Computed values

## Fe2Pt3Ni3 (space group Cm)
EAM (force field) results
shear modulus (VRH average): 48.91 GPa
Young's modulus (Voigt–Reuss–Hill average): 134.2 GPa
Poisson's ratio (Hill): 0.372
isotropic aggregate VP: 4.052 km s⁻¹
speed of sound (shear waves, polycrystal): 1.830 km s⁻¹
θD^el: 265.4 K

## ZrPdGe (space group Pnma)
r2SCAN results
remark: without LO-TO splitting
highest-frequency Γ mode without LO–TO splitting: 252 cm^-1